First-principles data

compound; symmetry; functional; remark; result
TiMoC; R3̄m, rhombohedral; HISS; -; "cell volume (hexagonal axes) 222.2 Å³; number of atoms in the cell 18"
ErMn₁₀P₂; Immm, orthorhombic; PBE; -; "cell volume V 312.5 Å³; number of atoms in the cell 26"
LiY₃Pd₂Cd₂; R3̄m, rhombohedral; revPBE; -; "cell volume (hexagonal axes) 587.2 Å³; number of atoms in the cell 24"
Hf₂TaN₃; P6₃/mmc, hexagonal; r2SCAN; -; unit cell volume (12 atoms) 134.6 Å³
In₂GaN₃; Cm, monoclinic; PET-OMat-S (machine-learned potential); -; "unit cell volume 349.2 Å³; number of formula units Z 4"
Ba₂SrY₄O₉; R3c, rhombohedral; r2SCAN; -; "unit cell volume (hexagonal axes) 1599 Å³; number of atoms in the cell 96"
ditungsten nitride (W₂N); I4₁/amd, tetragonal; LDA; doubtful; "cell volume 139.6 Å³; number of formula units Z 4"
wolframite-type MgWO4; P2/c; r²SCANh; -; "unit cell volume 130.1 Å³; number of formula units Z 2"
NbNi; R3̄m, rhombohedral; r2SCAN; -; "volume of the unit cell (hexagonal axes) 1094 Å³; number of atoms in the cell 78"
2H-tungsten disulphide; P6₃/mmc, hexagonal; GFN1-xTB (tight binding); doubtful: it relaxed to a cell whose proportions differ from the given one's by over 8%; "unit cell volume 102.5 Å³; number of atoms in the cell 6; volume per atom 17.08 Å³"
ScNb₂Mg; P4/mmm, tetragonal; HSE06; -; "unit cell volume 77.80 Å³; number of formula units Z 1"
YScZn2; P4/mmm; r2SCAN; -; "volume of the unit cell 81.88 Å³; number of atoms in the cell 4"
RbCuInCl₆; C2, monoclinic; r²SCAN+rVV10; -; "conventional cell volume 514.4 Å³; number of formula units Z 2; volume per atom 28.58 Å³"
NiAs-type zirconium monotelluride; -; r2SCAN; -; "volume of the unit cell 96.48 Å³; number of formula units Z 2"
YGa₃; Pm3̄m, cubic; PBEsol; -; "unit cell volume 74.41 Å³; number of atoms in the cell 4"
Zn₂SSe; R3m, rhombohedral; PBE+D3(BJ); -; "unit-cell volume (hexagonal axes) 254.1 Å³; number of formula units Z 3"
cadmium diarsenide (CdAs₂); I4₁22, tetragonal; r²SCAN+rVV10; -; "volume of the conventional unit cell 298.8 Å³; number of formula units Z 4"
InSbS₂; P4/mmm, tetragonal; GAM; -; "unit-cell volume (Z = 1) 101.4 Å³; volume per atom 25.35 Å³"
TlAsH₄; C2, monoclinic; PBEsol; -; "unit cell volume (12 atoms) 178.7 Å³; volume per atom 14.89 Å³"
ordered Ge₀.₂₅Si₀.₇₅; P3m1, trigonal; rSCAN; -; "unit cell volume 82.85 Å³; number of atoms in the cell 4; volume per atom 20.71 Å³"
LaAlGe₂; P3̄m1, trigonal; r2SCAN; -; cell volume V (8 atoms) 184.4 Å³
Sc3InAlN5; R3m; r²SCAN+rVV10; -; "unit cell volume (hexagonal axes) 328.4 Å³; number of atoms in the cell 30"
Cu₃PaSe₄; P4̄3m, cubic; r2SCAN; -; "unit cell volume 201.9 Å³; number of atoms in the cell 8"
Bi₂CrS₄; P6₃/mmc, hexagonal; r²SCAN+rVV10; -; "unit-cell volume (14 atoms) 330.3 Å³; volume per atom 23.59 Å³"
defect chalcopyrite zinc thiogallate; -; r²SCAN+rVV10; -; "cell volume 288.0 Å³; number of formula units Z 2"
CrV₂WN₄; P6̄m2, hexagonal; SOGGA; -; "volume of the conventional unit cell 69.28 Å³; number of atoms in the cell 8"
ZnIn₂SnN₄; I4̄, tetragonal; HISS; -; "unit cell volume 226.2 Å³; number of formula units Z 2"
GaBiO₄; Cmmm, orthorhombic; HISS; -; cell volume V (Z = 2) 136.1 Å³
hafnium monosulfide (HfS); P6₃/mmc, hexagonal; r2SCAN; -; volume of the unit cell (Z = 2) 67.80 Å³
Zr₂PtPd; Amm2, orthorhombic; BEEF-vdW; -; "cell volume V 155.9 Å³; number of atoms in the cell 8"
K₂PdTl₂; Cmce, orthorhombic; optB86b-vdW; -; cell volume V (Z = 4) 657.6 Å³
Ir₃Al₂Si₄; C2/m, monoclinic; r2SCAN; -; "unit cell volume (Z = 4) 539.3 Å³; volume per atom 14.98 Å³"